Within G₀W₀@r2SCAN, before the exciton, Ba2SrSc2O6 [I4/mmm] is found to have a calculated QP gap E_g (G₀W₀, no e–h interaction) of 4.56 eV.